[PBEsol+DMFT] LiNi3C (Pm-3m, #221): electronic specific-heat coefficient γ = 29.030 mJ/(mol K²)
[DFT (r2SCAN)] V5WAl2 (P-4m2, #115): ΔE_hull = 84 meV/atom, cohesive energy (E_coh) = 4.98 eV atom⁻¹, D(E_F) = 1.10 per eV per atom, γ_bare = 20.80 mJ/(mol K²), mass per unit volume = 7.29 g/cm3, E_form (SOC) = -0.164 eV atom⁻¹
[r2SCAN+rVV10, harmonic, at constant volume] BiSc3Te2 (Cmcm): harmonic phonon specific heat C_ph at 298 K using the r2SCAN functional = 143.4 J/(mol K)
[r2SCAN+rVV10] CeAuI6 (P-1, #2): ΔE_hull = 84 meV/atom, cohesive energy (E_coh) = 2.88 eV atom⁻¹, D(E_F) = 0.36 per eV per atom, γ_bare = 6.80 mJ/(mol K²), mass per unit volume = 5.58 g/cm3, E_form (SOC) = -0.765 eV atom⁻¹
[DFT (r2SCAN)] LaScCu2Ge2 (P-3m1, #164): ΔE_hull = 0.0 meV/atom, cohesive energy (E_coh) = 4.65 eV atom⁻¹, D(E_F) = 0.31 per eV per atom, γ_bare = 4.44 mJ/(mol K²), mass per unit volume = 6.66 g/cm3
[PBEsol+DMFT] Y6Fe4AgAu (I4/mmm, #139): electronic specific-heat coefficient γ = 92.32 mJ/(mol K²)
[r2SCAN+rVV10] Cs7Cd3Br13 (I4/mcm, #140): molar heat capacity at constant volume at 50 K = 396 J/(mol K), molar heat capacity at constant volume at 100 K = 506 J/(mol K), molar heat capacity at constant volume at 200 K = 554 J/(mol K), molar heat capacity at constant volume at 298 K = 566 J/(mol K), molar heat capacity at constant volume at 600 K = 570 J/(mol K), molar heat capacity at constant volume at 1000 K = 573 J/(mol K)
[DFT (r2SCAN)] La12MgCo6 (Im-3, #204): ΔE_hull = 52 meV/atom, cohesive energy (E_coh) = 4.08 eV atom⁻¹, D(E_F) = 0.87 per eV per atom, γ_bare = 38.9 mJ/(mol K²), mass per unit volume = 6.32 g/cm3
[DFT (r2SCAN)] Ba2BiZnO6 (Fm-3m, #225): ΔE_hull = 69 meV/atom, cohesive energy (E_coh) = 4.38 eV atom⁻¹, D(E_F) = 0.53 per eV per atom, γ_bare = 12.6 mJ/(mol K²), mass per unit volume = 7.48 g/cm3, E_form (SOC) = -1.850 eV atom⁻¹
[PBEsol+DMFT] MnCoS2 (P-4m2), sheet, 3 layers: electronic specific-heat coefficient γ = 12.360 mJ/(mol K²)
[PBEsol+DMFT] NbSe2 (R3m, #160): electronic specific-heat coefficient γ = 6.114 mJ/(mol K²); vs measured: NbSe2 (P63/mmc): Sommerfeld coefficient = 20.49 mJ/(mol K²)
[DFT (r2SCAN)] Mn2Ni3Al (P-3m1, #164): ΔE_hull = 11 meV/atom, cohesive energy (E_coh) = 4.42 eV atom⁻¹, D(E_F) = 0.72 per eV per atom, γ_bare = 10.14 mJ/(mol K²), mass per unit volume = 7.14 g/cm3
[PBEsol+DMFT] PdAuNiSn2 (P3m1, #156): electronic specific-heat coefficient γ = 5.670 mJ/(mol K²)
[DFT (r2SCAN)] HfNb3Ga2C2 (P3m1, #156): ΔE_hull = 11 meV/atom, cohesive energy (E_coh) = 6.49 eV atom⁻¹, D(E_F) = 0.35 per eV per atom, γ_bare = 6.72 mJ/(mol K²), mass per unit volume = 8.69 g/cm3, E_form (SOC) = -0.672 eV atom⁻¹
[DFT (r2SCAN)] HfTa2Rh5 (Pbam): ΔE_hull = 85 meV/atom, cohesive energy (E_coh) = 6.83 eV atom⁻¹, D(E_F) = 0.76 per eV per atom, γ_bare = 14.24 mJ/(mol K²), mass per unit volume = 14.07 g/cm3, E_form (SOC) = -0.653 eV atom⁻¹
[DFT (r2SCAN)] Ca2Ir3Al9 (Cmcm): ΔE_hull = 0.0 meV/atom, cohesive energy (E_coh) = 4.94 eV atom⁻¹, D(E_F) = 0.33 per eV per atom, γ_bare = 10.8 mJ/(mol K²), mass per unit volume = 6.33 g/cm3, E_form (SOC) = -0.799 eV atom⁻¹